Simulation summary

Calculations on 1T-HfS2 (space group P-3m1) with r2SCAN+rVV10 yield an energy to create one sulfur vacancy on a crystal facet of 4.37 eV.